First-principles data

## Ti₅FeZn₄ (space group P4/mmm, no. 123), with the lattice vectors of Zr₅FeZn₄
PBEsol+DMFT results
electronic heat capacity coefficient γ: 38.52 mJ/(mol K²)

## TiZrZn2 (space group Fm-3m), on the lattice of HfZrZn2
PBEsol+DMFT results
electronic heat capacity coefficient γ: 2.540 mJ/(mol K²)

## TiZr₂Ga₂ (space group P4/mbm, no. 127)
PBEsol+DMFT results
electronic heat capacity coefficient γ: 26.700 mJ/(mol K²)

## Zr₂TaVGe₂ (space group Immm, no. 71)
PBEsol+DMFT results
electronic heat capacity coefficient γ: 8.454 mJ/(mol K²)

## Co₂NiPd₃ (space group P3m1, no. 156)
PBEsol+DMFT results
electronic heat capacity coefficient γ: 173.10 mJ/(mol K²)

## RuNi₅Cu₂ (space group P-6m2, no. 187), at a pressure of 2.5 GPa
PBEsol+DMFT results
electronic heat capacity coefficient γ: 124.32 mJ/(mol K²)

## NbMoAl6 (space group P4/mmm)
PBEsol+DMFT results
electronic heat capacity coefficient γ: 12.720 mJ/(mol K²)

## ZrFeSb (space group P6₃mc, no. 186)
PBEsol+DMFT results
electronic heat capacity coefficient γ: 17.352 mJ/(mol K²)

## B2 rhodium aluminide (RhAl)
PBEsol+DMFT results
electronic heat capacity coefficient γ: 1.178 mJ/(mol K²)

## FeTi₂Si₂ (space group C2/m, no. 12)
PBEsol+DMFT results
electronic heat capacity coefficient γ: 7.155 mJ/(mol K²)

## NbCo₂B₂ (space group Fmmm, no. 69)
PBEsol+DMFT results
electronic heat capacity coefficient γ: 8.810 mJ/(mol K²)

## Ag₂CdVTe₄ (space group I-42m, no. 121), under uniaxial strain of -1% in the [001] direction
PBEsol+DMFT results
electronic heat capacity coefficient γ: 31.624 mJ/(mol K²)

## InNiBi (space group F-43m), (110) surface, 6.7 Å film
PBEsol+DMFT results
electronic heat capacity coefficient γ: 5.322 mJ/(mol K²)

## BeCuSeTe (space group Cc)
PBEsol+DMFT results
electronic heat capacity coefficient γ: 5.192 mJ/(mol K²)

## La₃NiO (space group Pm-3m, no. 221)
PBEsol+DMFT results
electronic heat capacity coefficient γ: 18.365 mJ/(mol K²)

## SrCoZnP (space group P4/nmm), (101) surface, 7.0 Å film
PBEsol+DMFT results
electronic heat capacity coefficient γ: 5.108 mJ/(mol K²)

## Zr₂Co₂Cu (space group Immm, no. 71)
PBEsol+DMFT results
electronic heat capacity coefficient γ: 11.235 mJ/(mol K²)

## V2Ga, (110) film, about 11 Å thick, with Sn for the outermost Ga
PBEsol+DMFT results
electronic heat capacity coefficient γ: 17.394 mJ/(mol K²)

## CdRuGa (space group Cmcm, no. 63), with the lattice vectors of MgRuGa
PBEsol+DMFT results
electronic heat capacity coefficient γ: 2.988 mJ/(mol K²)

## rock-salt TiN (space group Fm-3m), -2% biaxial strain in the (111) plane
PBEsol+DMFT results
electronic heat capacity coefficient γ: 2.232 mJ/(mol K²)
expt.: unstrained TiN (B1, Fm-3m): Sommerfeld coefficient 3.3 mJ/(mol K²) (low-temperature specific heat)

## TiPdSi (space group P-6m2, no. 187), with the lattice vectors of ScPdSi
PBEsol+DMFT results
electronic heat capacity coefficient γ: 8.775 mJ/(mol K²)

## CoGaSn (space group F-43m, no. 216)
PBEsol+DMFT results
electronic heat capacity coefficient γ: 6.009 mJ/(mol K²)

## Cu3Au-type Pd₃Sn
PBEsol+DMFT results
electronic heat capacity coefficient γ: 1.556 mJ/(mol K²)

## Sc₂FeC₂ (space group C2/m, no. 12)
PBEsol+DMFT results
electronic heat capacity coefficient γ: 22.165 mJ/(mol K²)